Simulation summary

1. monoclinic Ca1 Ru1 Y3 (C2/m): DFT-r2SCAN worst-axis ρ$_{0λ}$ 59.9 ×10⁻¹⁶ Ω m², degree of spin polarization of the current -1 %
2. monoclinic La2 Nb1 O6 Rb1 (C2/m): DFT-r2SCAN mean Bader effective charge Q$_{B}$ of Rb 0.84 e, mean Bader effective charge Q$_{B}$ of La 2.16 e, mean Bader effective charge Q$_{B}$ of Nb 2.71 e, mean Bader effective charge Q$_{B}$ of O -1.31 e
3. monoclinic Ag16 Cd7 I2 Mn2 S6 Sn7 Te24 (Cm): r2SCAN+rVV10 largest atomic magnetic moment 4.37 μ_B, saturation magnetic polarisation J$_{s}$ 0.00 T, E(lowest non-FM order) − E(FM) -2 meV per magnetic atom
4. triclinic As7 Mn2 P1 (P1): DFT-HSE06 calculated bandgap energy 1.15 eV